Computed values

r2SCAN+rVV10 gives a vertical WSe2/MoSe2 heterostructure of monolayers an interlayer binding energy of 17.39 meV/Å², an interlayer spacing of 3.547 angstrom and a potential step due to the interface dipole of -0.045 eV. r2SCAN+rVV10 gives NpCsGeI6 (No. 5) a Np local moment of 3.85 μ_B. r2SCAN gives CeSnO4 (P4/mmm) (-1.5% biaxial strain in the (001) plane) (remark: without LO-TO splitting) a highest-frequency Γ mode without LO–TO splitting of 629 cm⁻¹. r2SCAN gives Ba6SrMg5 (Immm) a CIE 1976 lightness of 75, a colour parameter a* of 3, a CIELAB b* (+ yellow, − blue) of 2 and a chroma C* of 4.